{"formula": "HgAsP", "sg": "R3m, No. 160", "xc": "r²SCAN", "electronic permittivity by r2SCAN": 13.04}
{"formula": "InAlTe3", "sg": "Cc, No. 9", "xc": "r²SCAN+rVV10", "hole mass (at 2° from c) [m_e]": 0.37, "hole mass (along b) [m_e]": 2.3, "hole mass (at 2° from the normal to the bc plane) [m_e]": 7.2}
{"formula": "Ba4SbPO", "sg": "I4mm, No. 107", "xc": "r²SCAN + SOC", "remark": "The undoped crystal's own electrons and holes change the coefficient by 10 μV/K or more up to 10¹⁸ per cm³ at 900 K, and the second set's often at heavier doping and lower temperature too. Those values hang on the gap, and on giving electrons and holes the same relaxation time. r2SCAN usually makes a gap too narrow. HSE06 gives these bands a gap of 1.07 eV", "undoped conductivity over relaxation time (a, 600 K) [×10¹⁸ per Ω m s]": 0.0013, "undoped conductivity over relaxation time (a, 900 K) [×10¹⁸ per Ω m s]": 0.034, "undoped conductivity over relaxation time (c, 600 K) [×10¹⁸ per Ω m s]": 0.00028, "undoped conductivity over relaxation time (c, 900 K) [×10¹⁸ per Ω m s]": 0.0069}
{"formula": "YRhB4", "sg": "Pbam, No. 55", "xc": "r²SCAN", "vibrational free energy (50 K) [meV/atom]": 84, "vibrational free energy (100 K) [meV/atom]": 83, "vibrational free energy (200 K) [meV/atom]": 77, "vibrational free energy (298 K) [meV/atom]": 65, "vibrational free energy (600 K) [meV/atom]": -5, "vibrational free energy (1000 K) [meV/atom]": -149}
{"formula": "LaZn2Sb2", "sg": "Cmcm, No. 63", "xc": "r²SCAN", "nearest neighbours (Zn–Zn) [Å]": 2.58, "nearest neighbours (Zn–Sb) [Å]": 2.88, "nearest neighbours (Sb–Sb) [Å]": 3.03, "nearest neighbours (La–Sb) [Å]": 3.26}
{"formula": "NaIr(SO4)2", "sg": "C2/m, No. 12", "xc": "HSE", "calculated band gap [eV]": 3.7}
{"formula": "BiCdSe2Br", "sg": "Pnma", "xc": "r²SCAN+rVV10", "field gradient Vzz (Br) [×10²¹ V/m²]": -16.3, "field gradient's asymmetry (Br)": 0.28, "quadrupole coupling size (Br) [MHz]": 122, "highest NQR line (Br) [MHz]": 61.6}
{"formula": "α-KrF2", "sg": "I4/mmm, No. 139", "case": "under 8 GPa", "xc": "r²SCAN+D3(BJ)", "lowest optical phonon at the zone centre (negative if imaginary) [cm⁻¹]": 226.5}
{"formula": "TlFeBr4", "sg": "Pnna", "xc": "HSE", "sizes of the largest moments within atomic spheres (Fe) [μB]": 3.92, "sizes of the largest moments within atomic spheres (Br) [μB]": 0.13}
{"formula": "CdZnTe2 (100) [P-4m2] [zincblende (110)]/AgI (110) [F-43m] heterojunction", "xc": "r²SCAN+rVV10 with HSE06 band edges", "valence offset (film less substrate) [eV]": 0.466, "conduction offset (film less substrate) [eV]": -0.281}
{"formula": "GdVO3", "sg": "Pc", "xc": "r²SCAN+U", "elastic constant (C11) [GPa]": 242, "elastic constant (C12) [GPa]": 55.5, "elastic constant (C13) [GPa]": 62.4, "elastic constant (C22) [GPa]": 248, "elastic constant (C23) [GPa]": 112, "elastic constant (C33) [GPa]": 247}
{"formula": "SnVO4", "sg": "Cmmm, No. 65", "xc": "r²SCAN+U", "gap slope with pressure [meV/GPa]": 1.5, "calculated gap slope with log volume [eV]": -0.35, "calculated least direct gap slope with log volume [eV]": -0.42, "log moment slope with log volume": 0.57, "hydrostatic bulk modulus [GPa]": 232}
{"formula": "AlAsTe", "sg": "Pnma, No. 62", "xc": "r²SCAN+rVV10", "volume [Å³/atom]": 28}
{"formula": "CaB2S4", "sg": "Pbcn, No. 60", "xc": "r²SCAN", "mean electron mass [m_e]": 1.40}
{"formula": "h-BN", "sg": "P63/mmc", "xc": "HSE06+BSE", "binding energy of the lowest direct exciton [eV]": 0.808, "energy of the lowest bright exciton [eV]": 5.202, "refractive index at 589 nm with excitons": 2.186, "observed": "exciton binding energy = 130 meV (hexagonal), refractive index = 1.952 (3-coordinated, at 589 nm, mean over crystal directions)"}
{"formula": "MnNp2N3", "sg": "Immm, No. 71", "xc": "r²SCAN", "electrons per atom (filled shells, Mn 3d)": 5.3, "band centre from the Fermi level (filled shells, Mn 3d) [eV]": -3.05, "electrons per atom (filled shells, Np 6d)": 1.8, "band centre from the Fermi level (filled shells, Np 6d) [eV]": -3.66, "electrons per atom (filled shells, Np 5f)": 3.9, "band centre from the Fermi level (filled shells, Np 5f) [eV]": -1.03}
{"formula": "IrS2", "sg": "Pnma, No. 62", "case": "T = 300 K", "xc": "r²SCAN", "median speed (heat carriers along the best direction) [km/s]": 2.2, "median lifetime (heat carriers along the best direction) [ps]": 34}
{"formula": "CaGeP2", "sg": "I-42d, No. 122", "xc": "r²SCAN", "distance to the next valence band [eV]": 1.17}
{"formula": "InAl7N8", "sg": "Cm", "case": "N vacancy, site 4b at 0.03 0.27 0.19", "xc": "DD-RSH-CAM", "remark": "further charges may be stable", "emission width at 300 K (electron capture at charge +2) [eV]": 0.60}
{"formula": "Ga3AlP2N2", "sg": "Pmm2", "xc": "r²SCAN", "energy of formation [eV/atom]": -0.5}
{"formula": "SmCr2B6", "sg": "Immm, No. 71", "xc": "r²SCAN", "plasma frequency [eV]": 2.97, "rms Fermi velocity [×10⁵ m/s]": 3.09, "resistivity times mean free path [×10⁻¹⁶ Ω m²]": 18.7, "lowest plasma frequency [eV]": 2.64, "highest plasma frequency [eV]": 3.43, "resistivity times mean free path along best axis [×10⁻¹⁶ Ω m²]": 14.5}
{"formula": "InGeS3", "sg": "P-31m, No. 162", "case": "electron transport", "xc": "r²SCAN + SOC", "highest power factor over relaxation time (with a coefficient of at least 100 microvolt per K, 900 K) [×10¹⁰ W/(m K² s)]": 9.5}
{"formula": "SiTe", "sg": "R3m", "xc": "HSE06+D3", "energy of formation [eV/atom]": 0.2}
{"formula": "MgNiRh4In2", "sg": "P4/mmm, No. 123", "xc": "r²SCAN", "states at the Fermi level [per eV per atom]": 0.30}
{"formula": "κ-Al2O3", "case": "nitrogen replacing oxygen, 4a site at (0.02, 0.82, 0.13)", "xc": "r²SCAN with HSE06 band edges", "remark": "further charges may be stable", "transition level above valence band (0/-1) [eV]": 2.17, "transition level below conduction band (0/-1) [eV]": 4.83}
{"formula": "YMoN3", "sg": "P2_1/m, No. 11", "xc": "r²SCAN", "hole mass (along b) [m_e]": 0.91, "hole mass (at 17° from [101]) [m_e]": 1.1, "hole mass (at 3° from [10−1]) [m_e]": 4.7}
{"formula": "CuGa2O(SeO3)3", "sg": "Pmna", "xc": "r²SCAN+U", "net moment [μB/atom]": 0.0}
{"formula": "IrRhAl2(110) surface", "sg": "Fm-3m, No. 225", "case": "6.3 Å thick layer", "xc": "MACE-MPA-0 (machine-learned potential)", "surface energy [J/m2]": 1.9}
{"formula": "Fe3B2", "sg": "Immm, No. 71", "xc": "r²SCAN", "site moments (B) [μB]": -0.08}
{"formula": "film of Y5Ge3 (0001) [P6_3/mcm] on Ba2Bi2O5 (10-1) [P2_1/c]", "xc": "r²SCAN+rVV10", "shortest distance across [Å]": 2.04, "interface dipole [eV]": 0.60}
{"formula": "Pb3Ge5", "sg": "Pmm2, No. 25", "case": "with the lattice vectors of Sn3Ge5", "xc": "r²SCAN", "remark": "without LO-TO splitting", "top optical phonon [cm-1]": 271}
{"formula": "Li4Y3BiSe8", "sg": "R-3m, No. 166", "xc": "HSE", "calculated band gap [eV]": 2.6}